Calculations on BiCa₈SbTe₄Br₂ (C222, #21) with HSE yield a cell volume V (32 atoms) of 1030 Å³.

Calculations on Ge₂ZnO₂Cl₂ (P1̄, #2) with r2SCAN+rVV10 yield a conventional cell volume of 121.3 Å³ and a number of atoms in the cell of 7.

Calculations on NbW2Si6 (I4/mmm) with PET-OMat-S (machine-learned potential) yield a conventional cell volume of 252.7 Å³ and a number of atoms in the cell of 18.

Calculations on wurtzite MgS (P63mc) with SCAN+rVV10 yield a unit-cell volume (4 atoms) of 89.29 Å³.

With r²SCAN, we obtain for Y₄TlS₃ (P6₃/mmc, #194) a cell volume (16 atoms) of 371.0 Å³.

Calculations on InAlSe2 (R-3m) with GGA-PBEsol yield a unit cell volume (hexagonal axes, 12 atoms) of 273.9 Å³.

Calculations on gold (Au) with GGA-PBEsol yield a unit cell volume of 67.91 Å³ and a number of atoms in the cell of 4.

With r2SCAN+rVV10, we obtain for Rb2MgGeCl6 (R-3) a unit cell volume (hexagonal axes) of 791.4 Å³ and a number of formula units Z of 3.

Calculations on InAsO4 (Cmcm) with PET-OMat-S+D3(BJ) (machine-learned potential) yield a volume of the unit cell (24 atoms) of 321.3 Å³.

Calculations on AlCe₄Si₃O₁₆ (P4̄m2, #115) with r²SCAN yield a volume of the unit cell (Z = 1) of 308.4 Å³.

With r2SCAN+rVV10, we obtain for Sr2ScSbO6 (I4/m) a volume of the conventional unit cell of 258.3 Å³ and a number of formula units Z of 2.

With r2SCAN+rVV10, we obtain for IrRuO₅ (P1̄, #2) a volume of the conventional unit cell of 146.3 Å³ and a number of atoms in the cell of 14.